Simulation summary

VCrNaO5 [No. 15] was studied in r2SCAN+U, where its unit cell volume (32 atoms) equals 377.0 Å³.